Simulation summary

LiCuPO4 (space group Pnma)
functional: HSE
calculated electronic band gap: 3.38 eV